Simulation summary

ZnLa₂P₄ [P4̄m2, tetragonal] / DFT-r2SCAN / interband ε2 (0.5 eV) 9.9 / interband ε2 (0.75 eV) 17 / interband ε2 (1 eV) 8.6 / interband ε2 (1.25 eV) 8.9 / interband ε2 (1.5 eV) 5.9 / interband ε2 (2 eV) 6.1